First-principles data

beta-Cs2I4O11, K dopant on a Cs site (K_Cs), defect on 4e at 0.37, 0.25, 0.43, at the chemical potentials of the phases the host would decompose to by r2SCAN with HSE06 band edges → formation energy with Fermi level at valence band top (charge 0) 0.28 eV, formation energy with Fermi level at valence band top (charge -1) 3.62 eV, formation energy with Fermi level at valence band top (charge -2) 6.33 eV
Ba3ZnON2 (space group P4/mmm), Al on Zn's site, in the growth that favours it most by r2SCAN with HSE06 band edges → formation energy with Fermi level at valence band top (charge +1) 0.70 eV, formation energy with Fermi level at valence band top (charge 0) 1.75 eV, formation energy with Fermi level at valence band top (charge -1) 3.13 eV
ferroelectric orthorhombic ZrO2, Co dopant on a Zr site (Co_Zr), under the most favorable growth conditions for the defect by r2SCAN with HSE06 band edges → formation energy with Fermi level at valence band top (charge 0) 2.66 eV, formation energy with Fermi level at valence band top (charge -1) 4.14 eV, formation energy with Fermi level at valence band top (charge -2) 6.43 eV
strontium tin sulfide (SrSn3S4) (space group #6), F dopant on a S site (F_S), 1a site (0.92, 0, 0.74), most favorable growth conditions for the defect by r2SCAN+rVV10 with HSE06 band edges → formation energy with Fermi level at valence band top (charge +1) 0.89 eV, formation energy with Fermi level at valence band top (charge -1) 2.49 eV
inverse spinel Mg2SnO4 (space group #74), vanadium dopant on a Sn site, under the most favorable growth conditions for the defect by r2SCAN with HSE06 band edges → formation energy with Fermi level at valence band top (charge +1) -1.70 eV, formation energy with Fermi level at valence band top (charge -1) 4.20 eV
GeSi2O6 (space group #15), Al dopant on a Si site (Al_Si), under the most favorable growth conditions for the defect by r2SCAN with HSE06 band edges (remark: further charges may be stable) → formation energy with Fermi level at valence band top (charge 0) 1.67 eV, formation energy with Fermi level at valence band top (charge -1) 4.10 eV
magnesium cadmium telluride (MgCd2Te3) (space group #9), F dopant on a Te site (F_Te), 4a site (0.38, 0.42, 0.13), most favorable growth conditions for the defect by r2SCAN+rVV10 with HSE06 band edges → formation energy with Fermi level at valence band top (charge +1) 0.57 eV, formation energy with Fermi level at valence band top (charge -1) 3.35 eV
lithium aluminum germanide (LiAlGe) (space group #216), Ge self-interstitial (Ge_i), under the most favorable growth conditions for the defect by r2SCAN with HSE06 band edges (remark: further charges may be stable) → formation energy with Fermi level at valence band top (charge +2) 2.60 eV, formation energy with Fermi level at valence band top (charge +1) 2.97 eV, formation energy with Fermi level at valence band top (charge 0) 3.37 eV
Mg5CdS6 (space group C2/m), S vacancy, site 8j at 0.24 0.17 0.25, in the growth that favours it most by r2SCAN with HSE06 band edges (remark: further charges may be stable) → formation energy with Fermi level at valence band top (charge +2) -1.70 eV, formation energy with Fermi level at valence band top (charge +1) 0.39 eV, formation energy with Fermi level at valence band top (charge 0) 1.90 eV
Bi2OS2 (space group #129), Ho dopant on a Bi site (Ho_Bi), 2c site (0.25, 0.25, 0.09), most favorable growth conditions for this defect by r2SCAN+rVV10 with HSE06 band edges → formation energy with Fermi level at valence band top (charge 0) 0.47 eV
barium yttrium telluride (BaY2Te4) (space group #62), Ba vacancy (V_Ba), under the most favorable growth conditions for the defect by r2SCAN+rVV10 with HSE06 band edges (remark: further charges may be stable) → formation energy with Fermi level at valence band top (charge -1) 1.83 eV, formation energy with Fermi level at valence band top (charge -2) 1.98 eV
Ge3O4 (space group P42/mbc), C on O's site, site 8h at 0.1 0.62 0, in the growth that favours it most by r2SCAN with HSE06 band edges (remark: further charges may be stable) → formation energy with Fermi level at valence band top (charge 0) 3.40 eV, formation energy with Fermi level at valence band top (charge -1) 4.11 eV, formation energy with Fermi level at valence band top (charge -2) 5.70 eV
β-B2O3 (space group Cmc21), interstitial Li, in the growth that favours it most by r2SCAN with HSE06 band edges (remark: further charges may be stable) → formation energy with Fermi level at valence band top (charge +1) -3.26 eV
strontium gallium tantalum oxide (SrGaTaO5) (space group #15), N dopant on an O site (N_O), 8f site at (0.1, 0.2, 0.6), most favorable growth conditions for the defect by r2SCAN with HSE06 band edges → formation energy with Fermi level at valence band top (charge +3) -1.48 eV, formation energy with Fermi level at valence band top (charge +2) -0.39 eV, formation energy with Fermi level at valence band top (charge 0) 2.87 eV, formation energy with Fermi level at valence band top (charge -1) 4.86 eV
diamond cubic Si (space group Fd-3m), Au on Si's site, in the growth that favours it most by r2SCAN with HSE06 band edges → formation energy with Fermi level at valence band top (charge +1) 1.17 eV, formation energy with Fermi level at valence band top (charge -1) 2.42 eV, formation energy with Fermi level at valence band top (charge -2) 3.75 eV
K3Ge(OH)S3·H2O (space group #2), F dopant on a S site (F_S), Wyckoff position 2i (0.16, 0.89, 0.74), chemical potentials set by the decomposition products by r2SCAN with HSE06 band edges → formation energy with Fermi level at valence band top (charge +1) -0.97 eV, formation energy with Fermi level at valence band top (charge 0) 1.79 eV, formation energy with Fermi level at valence band top (charge -1) 4.11 eV
Ba2GeTe2Se2 (space group P21/m), N on Se's site, in the growth that favours it most by r2SCAN+rVV10 with HSE06 band edges (remark: further charges may be stable) → formation energy with Fermi level at valence band top (charge 0) 3.27 eV, formation energy with Fermi level at valence band top (charge -1) 3.69 eV
cubic antiperovskite Sr3SnO, B dopant on a Sn site (B_Sn), under the most favorable growth conditions for the defect by r2SCAN+rVV10 with HSE06 band edges → formation energy with Fermi level at valence band top (charge +1) 3.33 eV, formation energy with Fermi level at valence band top (charge 0) 3.03 eV, formation energy with Fermi level at valence band top (charge -1) 3.12 eV
calcium cadmium tin selenide (CaCdSn2Se4) (space group #10), Cd vacancy (V_Cd), under the most favorable growth conditions for the defect by r2SCAN+rVV10 with HSE06 band edges → formation energy with Fermi level at valence band top (charge 0) -0.04 eV, formation energy with Fermi level at valence band top (charge -1) -0.04 eV, formation energy with Fermi level at valence band top (charge -2) -0.04 eV
2H-MoSe2 (space group #194), N dopant on a Se site (N_Se), under the most favorable growth conditions for the defect by r2SCAN+rVV10 with HSE06 band edges (remark: The perfect crystal gains by a distortion that a defect or a carrier set off in another calculation, so it is probably unstable at 0 K, and these numbers are for the undistorted form) → formation energy with Fermi level at valence band top (charge 0) 1.54 eV, formation energy with Fermi level at valence band top (charge -1) 1.93 eV
hafnium sulfide (HfS2) (space group #194), Ta dopant on a Hf site (Ta_Hf), under the most favorable growth conditions for the defect by r2SCAN+rVV10 with HSE06 band edges (remark: further charges may be stable) → formation energy with Fermi level at valence band top (charge +1) -0.64 eV, formation energy with Fermi level at valence band top (charge 0) 0.57 eV, formation energy with Fermi level at valence band top (charge -1) 2.46 eV
LiTbSe2 (space group R-3m), Zr on Tb's site, in the growth that favours it most by r2SCAN with HSE06 band edges (remark: further charges may be stable) → formation energy with Fermi level at valence band top (charge +1) -1.49 eV, formation energy with Fermi level at valence band top (charge 0) 0.36 eV, formation energy with Fermi level at valence band top (charge -1) 2.94 eV
bismuth oxide (Bi2O3) (space group #14), Pb dopant on a Bi site (Pb_Bi), Wyck. 4e, frac. coords 0.21 0.59 0.07, defect's lowest-energy growth limit by r2SCAN with HSE06 band edges (remark: further charges may be stable) → formation energy with Fermi level at valence band top (charge +1) 0.52 eV, formation energy with Fermi level at valence band top (charge 0) 1.21 eV, formation energy with Fermi level at valence band top (charge -1) 1.77 eV
CaZr2TeO8 (space group Cmmm), Zr vacancy, in the growth that favours it most by r2SCAN with HSE06 band edges → formation energy with Fermi level at valence band top (charge +4) 3.65 eV, formation energy with Fermi level at valence band top (charge +3) 4.23 eV, formation energy with Fermi level at valence band top (charge +1) 5.18 eV, formation energy with Fermi level at valence band top (charge -1) 7.59 eV, formation energy with Fermi level at valence band top (charge -2) 9.26 eV, formation energy with Fermi level at valence band top (charge -3) 11.80 eV